Computed values

[r2SCAN with spin–orbit coupling] Sr2TeF2 (space group I4/mmm), holes: Seebeck coefficient at 600 K (doping 1e+18 per cm³) = 748 μV/K, Seebeck coefficient at 600 K (doping 1e+19 per cm³) = 550 μV/K, Seebeck coefficient at 600 K (doping 1e+20 per cm³) = 352 μV/K, Seebeck coefficient at 600 K (doping 1e+21 per cm³) = 157 μV/K
[PBEsol] NaUSe4 (space group R-3m): density of states within about 0.2 eV of the Fermi level = 1.064 states/eV per atom
[r2SCAN] La3Rh9GeB2 (space group P-3m1): energy of formation = -0.69 eV/atom
[r2SCAN] AgMnCr4S8 (space group F-43m): rms displacement along one axis at 298 K (Ag) = 0.106 Å, rms displacement along one axis at 298 K (Mn) = 0.093 Å, rms displacement along one axis at 298 K (Cr) = 0.087 Å, rms displacement along one axis at 298 K (S) = 0.090 Å
[MGGAC] TaNbNi3 (space group P4mm), 1 + 1 superlattice: density of states within about 0.4 eV of the Fermi level = 0.547 states/eV per atom
[r2SCAN+U shifted to the HSE06 gap] K3Co2O4 (space group C2/c): refractive index at long wavelengths = 1.89, electronic permittivity = 3.57, refractive index at 589 nm = 2.00, birefringence at long wavelengths = 0.279, birefringence at 589 nm = 0.416, onset of direct absorption at 1 per μm = 2.70 eV
[RPA@r2SCAN] MoZnO2 (space group R-3m): energy of formation = -1.29 eV/atom
[PBEsol] TiCoPdGa (space group I-4m2), at 4 GPa: lowest optical phonon at the zone centre (negative if imaginary) = 140.3 cm⁻¹
[r2SCAN+U] Ca2MnTaO6 (space group P-1): elastic constant (C45) = -9.6 GPa, elastic constant (C46) = 2.0 GPa, elastic constant (C56) = 1.2 GPa
[r2SCAN+U] K3PuI6 (space group P21/c): mean Bader basin volume (K) = 24.0 Å³, mean Bader basin volume (Pu) = 23.0 Å³, mean Bader basin volume (I) = 59.5 Å³
[r2SCAN+rVV10 with HSE06 band edges] Cr(110)/ML antimonene junction (remark: this method failed a lab check: a barrier's change between two contacts, against spectra): electron barrier = 0.812 eV, hole barrier = 0.657 eV
[r2SCAN] B3 BeSe, -3% biaxial strain in the (111) plane: mean electron mass = 0.34 m_e